DFT results

1. α-magnesium hydride [P4_2/mnm], under 1.5 GPa: r²SCAN (remark: doubtful) mean linear thermal expansivity at 300 K 4.918 10⁻⁶/K, linear thermal expansivity normal to the c-axis at 300 K 4.367 10⁻⁶/K, c-axis coefficient of thermal expansion (CTE) at 300 K 6.020 10⁻⁶/K, overall Grueneisen parameter (T = 300 K) 0.445